First-principles data

When orthorhombic NbN2F5 (#44) is calculated with r2SCAN+rVV10 and r2SCAN, the α_e is 8.46, the hole Fröhlich parameter α_h is 14.9 and the effective longitudinal optical phonon frequency is 50 meV.
When electron carriers in tetragonal Ba2CuScO4 (#123) is calculated with r2SCAN+SOC, the S at carrier concentration 1e+18 cm⁻³ and T = 900 K is -758 μV K⁻¹, the S at carrier concentration 1e+19 cm⁻³ and T = 900 K is -560 μV K⁻¹, the S at carrier concentration 1e+20 cm⁻³ and T = 900 K is -363 μV K⁻¹ and the S at carrier concentration 1e+21 cm⁻³ and T = 900 K is -173 μV K⁻¹.